First-principles data

crystal & symmetry & theory & remark & photon energy hν at the 1 per micron onset of direct absorption [eV] & theoretical excess of the optical onset over the energy gap [eV] & photon energy hν at the 10 per micron onset of direct absorption [eV] & α$_{direct}$ at λ = 589 nm [per μm] & theoretical maximum power conversion efficiency of a 0.5 μm thick solar cell from direct absorption [%] \\
\hline
C$_{18}$H$_{18}$Cl$_{2}$F$_{4}$N$_{2}$Pd & P$\bar{1}$ & r²SCAN+rVV10 shifted to the HSE06 gap & - & 4.19 & 0.30 & 4.66 & 0.00 & 0.0 \\
CsKCd$_{2}$F$_{6}$ & P4/mmm & r²SCAN shifted to the HSE06 gap & - & 6.94 & 1.66 & 7.38 & 0.00 & 0.0 \\
LiSb2F7 & Pnma & r²SCAN+rVV10 shifted to the HSE06 gap & - & 5.98 & 0.05 & 6.26 & 0.00 & 0.0 \\
LiCaWF$_{8}$ & I$\bar{4}$ & r²SCAN+U shifted to the HSE06 gap & - & 6.15 & 2.67 & 6.91 & 0.00 & 0.1 \\
C10H11N3OS & P-1 & r²SCAN+rVV10 shifted to the HSE06 gap & - & 3.69 & 0.04 & 4.66 & 0.00 & 0.6 \\
matlockite-type CaBrF & - & r²SCAN+rVV10 shifted to the HSE06 gap & - & 6.78 & 0.19 & 7.14 & 0.00 & 0.0 \\
KMnF$_{4}$·H$_{2}$O & C2/c & r²SCAN+U shifted to the HSE06 gap & - & 3.88 & 0.15 & 6.58 & 0.00 & 0.1 \\
K$_{2}$LaSmS$_{4}$ & P2/m & r²SCAN+rVV10 shifted to the HSE06 gap & 4f levels left out & 3.61 & 0.33 & 3.80 & 0.00 & 0.9 \\
C8H12CdN8O4 & P21/c & r²SCAN+rVV10 shifted to the HSE06 gap & - & 4.44 & 0.40 & 4.44 & 0.00 & 0.0 \\
Na(N$_{2}$H$_{4}$)$_{2}$(BH$_{4}$) & Cc & r²SCAN shifted to the HSE06 gap & - & 6.82 & 0.04 & 7.42 & 0.00 & 0.0 \\
K$_{2}$S$_{3}$O$_{6}$ & Pnma & r²SCAN shifted to the HSE06 gap & - & 5.36 & 0.30 & 6.80 & 0.00 & 0.0 \\
BaSi$_{7}$N$_{10}$ & Pc & r²SCAN shifted to the HSE06 gap & - & 5.86 & 0.58 & 6.09 & 0.00 & 0.0 \\